IrSc/a-HfO2 interface by r2SCAN (remark: a learned potential made the glass; this method failed a lab check: effective work function on HfO₂) → metal gate effective work function 3.65 eV
Tc3Y/a-ZrO2 interface by r2SCAN (remark: a learned potential made the glass; this method failed a lab check: effective work function on HfO₂) → metal gate effective work function 3.68 eV
largely disordered Y3Pd/a-ZrO2 interface, with 7 O/nm² at the interface by r2SCAN (remark: a learned potential made the glass; this method failed its lab check) → metal gate effective work function 3.529 eV